{"compound": "Sc3Zr3CuTe2", "space_group": "P-62m", "method": "r²SCAN", "volume of the unit cell [Å³]": 198.0, "number of formula units Z": 1}
{"compound": "bcc molybdenum", "method": "revPBE", "volume of the unit cell (2 atoms) [Å³]": 31.82}